Simulation summary

At the r2SCAN+rVV10 level, monoclinic gadolinium bismuth iodide (GdBiI₆) (C2) shows a modulus of the Gd atomic spin moment with SO coupling of 6.98 μ_B and a net spin moment with SOC of 6.98 μB per formula unit.
According to r2SCAN+U, rhombohedral Sr₂Fe₃Sb(PO₄)₆ (R3) has a modulus of the Fe atomic spin moment with SO coupling of 4.06 μ_B and a net spin moment with SOC of 5.00 μB per formula unit.
According to r²SCAN, orthorhombic intermetallic Fe₆NiPt₅ (Immm) has a modulus of the Fe atomic spin moment with SO coupling of 3.22 μ_B, a modulus of the Ni atomic spin moment with SO coupling of 0.84 μ_B, a modulus of the Pt atomic spin moment with SO coupling of 0.39 μ_B and a net spin moment with SOC of 21.28 μB per formula unit.
At the r²SCAN level, orthorhombic intermetallic Mn₂Pd₃Pt (Cmmm) shows a modulus of the Mn atomic spin moment with SO coupling of 4.13 μ_B.
According to r2SCAN+U, rhombohedral rubidium thallium nickel fluoride (Rb₂TlNi₃F₁₂) (R3̄m) has a modulus of the Ni atomic spin moment with SO coupling of 1.53 μ_B.
At the r²SCAN level, orthorhombic uranium platinum germanide (UPtGe) (Imm2) shows a modulus of the U atomic spin moment with SO coupling of 2.09 μ_B.
According to r²SCAN, trigonal potassium lithium neptunium fluoride (KLiNpF₆) (P3̄1c) has a modulus of the Np atomic spin moment with SO coupling of 2.44 μ_B and a net spin moment with SOC of 2.87 μB per formula unit.
According to r2SCAN+U, cubic Ba₂NiTeO₆ (Fm3̄m) has a modulus of the Ni atomic spin moment with SO coupling of 1.73 μ_B.
According to r2SCAN+U, rhombohedral potassium neptunium tungsten oxide (K₂NpW₃O₁₂) (R3̄m) has a modulus of the Np atomic spin moment with SO coupling of 2.44 μ_B.
According to r²SCAN, monoclinic Pu(OH)₂Cl (P2₁/m) has a modulus of the Pu atomic spin moment with SO coupling of 4.31 μ_B.
At the r²SCAN level, tetragonal rubidium protactinium oxide (Rb₂PaO₄) (I4/mmm) shows a modulus of the O atomic spin moment with SO coupling of 0.07 μ_B and a net spin moment with SOC of 0.35 μB per formula unit.
According to r2SCAN+U, tetragonal lithium yttrium neptunium fluoride (Li₂YNpF₈) (I4̄) has a modulus of the Np atomic spin moment with SO coupling of 3.37 μ_B and a net spin moment with SOC of 3.88 μB per formula unit.